Computed values

Q: What does r2SCAN+rVV10 give for triclinic ordered Te4I0.5Br0.5 (P1, triclinic)?
A: The ρ is 5.66 g cm⁻³ and the cohesive energy E_c is 2.31 eV atom⁻¹.

Task: estimate the PBE result for B3 beryllium telluride (biaxial ε_∥ = +0.75%, (001) plane).
Answer: relative permittivity ε_r (electronic contribution, averaged over directions) 7.524, static refractive index n(0) averaged over directions 2.743 and optical anisotropy Δn (n_e − n_o) -0.017
Measurements on unstrained BeTe (F-43m) find a refractive index of 2.65 (at 589 nm). Measurements on unstrained BeTe (zinc blende, F-43m) find an electronic permittivity of 7 (298 K, infrared reflection).

Task: estimate the r2SCAN result for orthorhombic Lu5IrPb2 (Cmcm, orthorhombic).
Answer: net magnetization 0.00 μB per atom

Q: What does r2SCAN give for hexagonal yttrium diboride (P6/mmm, hexagonal) (fixed ScB2 cell)?
A: The ρ_0λ within the basal plane is 9.041 10⁻¹⁶ Ω m² and the ρλ product along [001] is 12.55 10⁻¹⁶ Ω m².

Q: What does PBEsol with the coupling to phonons give for tetragonal RbRh2Sb2 (I4/mmm, tetragonal)?
A: The Sommerfeld coefficient is 5.21 mJ/(mol K²).

Task: estimate the HSE06 result for tetragonal lead titanate (P4mm, tetragonal) (biaxial ε_∥ = -2%, (001) plane).
Answer: calculated bandgap energy 3.00 eV

Q: What does r2SCAN+U give for cubic Cu4VCl7 (F-43m, cubic)?
A: The net magnetization is 0.17 μB per atom.

Task: estimate the PBE+D3(BJ) result for a two-dimensional structure of 1T-tin disulfide (2-layer-thick film).
Answer: cleavage energy E_cl 0.33 J m⁻²